DFT results

| Formula | Symmetry | System | Method | Remark | Binding energy Eb of the defect pair (negative for attraction) [eV] |
|---|---|---|---|---|---|
| Sr2NiPt5Ga8 | Cm | middle pair | GGA-PBEsol | doubtful: the reference from which the result counts may be unsound | -0.246 |
| Zn₈BS₉ | #8 | pair arrangement: intermediate | CHGNet 0.3.0 (machine-learned potential) | - | -0.056 |